trigonal WBSe₃ (P-3m1) was studied in an optimally tuned hybrid (PBE-based), where its tuned short-range Fock exchange fraction α equals 9.6 % and its mean-square spread of the Wannier orbital chosen for optimal tuning equals 4.27 Å².

rhombohedral Ge₈Te₇Se (R3m) was studied in an optimally tuned hybrid (PBE-based), where its tuned short-range Fock exchange fraction α equals 21.0 % and its mean-square spread of the Wannier orbital chosen for optimal tuning equals 4.22 Å².